Calculated properties

r²SCAN with HSE06 band edges run on SrBiO₃ in #15, O-site Cl (Cl_O), site 8f at 0.08 0.23 0.06 (remark: further charges may be stable) finished: trap level Et − Ev (1+/1-) = 1.10 eV, trap depth Ec − Et (1+/1-) = 0.28 eV
PBEsol+D3(BJ) run on BaCu₂Si in #160 finished: N(E) within ~0.2 eV of EF = 0.497 states/eV per atom, mean magnitude of the group velocity on the Fermi surface = 4.662 10⁵ m/s
r²SCAN+rVV10 run on chalcopyrite cadmium tin arsenide in #122 finished: real part ε1 of the complex permittivity for 633 nm light = 13, imaginary part of the dielectric function at 633 nm = 14
r²SCAN+rVV10 run on a-SiC:H (57 at.% Si, 37 at.% C and 6 at.% H, mass density 2.329 g cm⁻³) (remark: a learned potential made the glass) finished: calculated pressure = -7.0 GPa
r²SCAN run on Ti₄SnN₂Se in #187 finished: product of resistivity and electron mean free path along the least favourable axis = 33.1 ×10⁻¹⁶ Ω m²
r²SCAN run on TlAgHfSeS₂ in #11 finished: energy above the convex hull = 14 meV per atom, cohesive energy per atom = 4.34 eV/atom, mass density = 7.28 g cm⁻³, formation energy per atom including spin-orbit coupling = -1.016 eV/atom
r²SCAN-L run on potassium tetrachloroaurate(001) surface in #14, 18.1 Å film finished: VBM depth below vacuum = 6.50 eV
BEEF-vdW run on Na₂CoSe₂ in #72, spins up-up-down finished: computed band gap = 0.00 eV
HSE06+SOC run on Y3O3S in R-3 finished: S (undoped, τ ∝ 1/DOS, 900 K) = -744 uV/K
r²SCAN run on Ti₂GaSi in #38 finished: unscreened Drude plasma frequency ħω_p = 3.35 eV, minimum unscreened plasma energy over polarizations = 2.75 eV, energy of the lowest plasmon mode = 17.54 eV, solar energy absorption of an opaque layer = 47 %, daylight transmittance of a 10 nm film = 26 %, hyperbolic bandwidth = 0.00 eV
r²SCAN run on amorphous Ge40Te34Se26 (remark: a learned potential made the glass) finished: static dielectric constant = 20.658
r²SCAN+U run on PbAcPuO₆ in #163 finished: absolute value of eQV_zz/h at the oxygen nucleus = 3.20 MHz, max. NQR freq. (O) = 0.956 MHz
r²SCAN+rVV10 run on cubic C(100)/BiGaO₃(001), coincidence cell 3 finished: shortest interatomic distance across the interface = 1.23 Å
r²SCAN run on ordered Sc₀.₁₂₅Ga₀.₈₇₅N in #8 finished: percent a-axis strain at 1% volumetric strain = 0.34, axial strain εb (%) at a volume strain of 1% = 0.34, linear strain along c (%) per 1% increase in volume = 0.33
r²SCAN+rVV10 run on MoSe₂(0001)/BaMg₂Bi₂(0001) finished: work of separation per unit area = 0.415 J/m², shortest interatomic distance across the interface = 2.89 Å, dipole-induced potential shift at the interface = 0.216 eV
r²SCAN+U run on FeZrF6 in P-1 finished: mean atomic volume = 15.5 Å3/atom
HSE06+SOC run on β-stannous fluoride in #19, n-type conduction finished: maximum power factor divided by relaxation time at room temperature = 10 ×10¹⁰ W/(m K² s), maximum power factor divided by relaxation time at 600 K = 31 ×10¹⁰ W/(m K² s), maximum power factor divided by relaxation time at 900 K = 53 ×10¹⁰ W/(m K² s)
PBEsol run on In5Ga2N7 in I-4m2 finished: mean atomic volume = 14.2 Å3/atom
r²SCAN+U run on Ag₃MnO₄ in #12 finished: local magnetic moment on Mn = 2.71 μ_B
r²SCAN+U run on Ga₃VO₆ in #12 finished: heat of formation = -2.19 eV/atom
r²SCAN run on SrPd in Cmcm finished: pressure derivative of the highest mode frequency = 4.1 cm-1/GPa, Grueneisen coefficient of the highest-lying vibrational mode = 1.20, smallest Gruneisen parameter of phonon modes at 50 cm-1 and above = 0.4, incompressibility = 42 GPa
r²SCAN+U run on ScZrV2O6 in P1 finished: phonon free energy Fph(50 K) = 68 meV per atom, phonon free energy Fph(100 K) = 67 meV per atom, phonon free energy Fph(200 K) = 60 meV per atom, phonon free energy Fph(298 K) = 47 meV per atom, phonon free energy Fph(600 K) = -32 meV per atom, phonon free energy Fph(1000 K) = -191 meV per atom
r²SCAN+rVV10 run on indium monotelluride in #194 finished: energy of exfoliation = 14.5 meV Å⁻², E_exf per atom = 58 meV per atom, ionisation energy I of the free-standing layer = 5.70 eV
PBEsol run on ordered K₀.₆Li₀.₄I in #44 finished: mean atomic volume = 38.4 Å3/atom
r²SCAN run on ScCoSi₃ in #65 finished: shear elastic modulus = 79 GPa, Young's modulus = 200 GPa
r²SCAN+U+rVV10 and HSE06 run on NH₄FePO₄·H₂O in #7 finished: stiffness coefficient c44 = 15.0 GPa, stiffness coefficient c55 = 20.7 GPa, stiffness coefficient c66 = 22.6 GPa, stiffness coefficient c15 = -10.0 GPa, stiffness coefficient c25 = 0.8 GPa, stiffness coefficient c35 = -1.4 GPa
r²SCAN run on SrZr(AsO₄)₂ in #12 finished: bulk modulus K = 56 GPa
r²SCAN+rVV10 run on a-GeAsSeS (atomic ratio Ge:As:Se:S = 20:19:37:24) (remark: a learned potential made the glass) finished: constant-volume specific heat (harmonic approximation, 100 K) = 0.234 J/g·K, constant-volume specific heat (harmonic approximation, 150 K) = 0.291 J/g·K, constant-volume specific heat (harmonic approximation, 200 K) = 0.322 J/g·K, constant-volume specific heat (harmonic approximation, 250 K) = 0.340 J/g·K, constant-volume specific heat (harmonic approximation, 300 K) = 0.351 J/g·K, constant-volume specific heat (harmonic approximation, 400 K) = 0.363 J/g·K
r²SCAN run on KScCr₂O₈ in #164 finished: r2SCAN band gap without spin-orbit coupling = 2.64 eV
r²SCAN run on GaV₂S₄ in #44 finished: Ga-4s N(EF) per eV per Ga atom = 0.032, Ga-4p N(EF) per eV per Ga atom = 0.059, V-3d N(EF) per eV per V atom = 0.52, S-3p N(EF) per eV per S atom = 0.045
PET-OMat-S (machine-learned potential) run on Sr₂NiPt₃Si₄ in #115 finished: heat of formation = -0.82 eV/atom
r²SCAN+rVV10 and r²SCAN run on SrSn₃S₄ in #6 finished: largest longitudinal piezoelectric stress constant = 0.52 C/m², largest longitudinal piezoelectric charge coefficient = 13.4 pC/N, maximum shear piezoelectric coefficient d = 20.5 pC/N, unsigned hydrostatic piezo coefficient dh = 7.4 pC/N, largest longitudinal piezoelectric voltage constant = 56.5 mV m/N, (k_t²)_max = 2.0 %